DFT results

DFT-HSE06 gives Te substituting for Sb (site 2 of 4) in Ga2Al3AsSb4 [P1] (1 in 12) a calculated largest energy gap near the Fermi level of 0.917 eV and a calculated gap between the highest occupied and lowest unoccupied levels of 0.000 eV.